r²SCAN50 run on Li2ZnSiSe4 (I-4) finished: volume of the unit cell (16 atoms) = 357.4 Å³
DFT-r2SCAN run on Co2ZnAl3 (P4/mmm) finished: cell volume (Z = 1) = 75.06 Å³
r²SCAN-L run on BaGd2O3 (P-3m1) (remark: not the ground state) finished: cell volume V = 98.57 Å³, number of atoms in the cell = 6
MACE-MPA-0+D3(BJ) (machine-learned potential) run on ZrNiGe half-Heusler finished: conventional cell volume = 199.2 Å³, number of atoms in the cell = 12